{"formula": "MgAl₂TeS₆", "sg": "C2/c", "case": "at T = 300 K", "xc": "r²SCAN", "phonon frequency at 50% of cumulative κ_lat (grain size 100 nm) [cm-1]": 54, "phonon frequency at 90% of cumulative κ_lat (grain size 100 nm) [cm-1]": 214}
{"formula": "zinc sulphide", "sg": "P3m1", "case": "at T = 300 K", "xc": "r²SCAN", "phonon frequency at 50% of cumulative κ_lat (grain size 100 nm) [cm-1]": 74, "phonon frequency at 90% of cumulative κ_lat (grain size 100 nm) [cm-1]": 140}
{"formula": "α-Hf2O(PO4)2", "sg": "C2/m", "case": "at 600 K", "xc": "r²SCAN", "phonon frequency at 50% of cumulative κ_lat (grain size 100 nm) [cm-1]": 68, "phonon frequency at 90% of cumulative κ_lat (grain size 100 nm) [cm-1]": 227}
{"formula": "monoclinic nickel diphosphide", "case": "at T = 600 K", "xc": "r²SCAN", "phonon frequency at 50% of cumulative κ_lat (grain size 100 nm) [cm-1]": 137, "phonon frequency at 90% of cumulative κ_lat (grain size 100 nm) [cm-1]": 232}